{"compound": "hexagonal AlCu3", "space_group": "P63/mmc, hexagonal", "method": "r²SCAN", "average volume per atom [Å3/atom]": 12.1}
{"compound": "tetragonal As2CdRb2Yb", "space_group": "P-4m2, tetragonal", "method": "r2SCAN+rVV10", "4p orbital population per Rb atom (occupied states)": 6.0, "band center ε_4p − E_VBM of occupied Rb states [eV]": -13.14, "5d orbital population per Yb atom (occupied states)": 2.0, "4f orbital population per Yb atom (occupied states)": 13.8, "band center ε_4f − E_VBM of occupied Yb states [eV]": -0.08, "4d orbital population per Cd atom (occupied states)": 10}
{"compound": "orthorhombic GaN3Y2", "space_group": "Amm2, orthorhombic", "method": "GGA-PBEsol", "remark": "doubtful: the gap is so narrow that the bands may be inverted", "hole conductivity effective mass (directional harmonic mean) [m_0]": 0.213}
{"compound": "Rb2Mg2AsSb", "space_group": "P4mm", "method": "N12", "remark": "doubtful", "hole conductivity effective mass (directional harmonic mean) [m_0]": 0.485}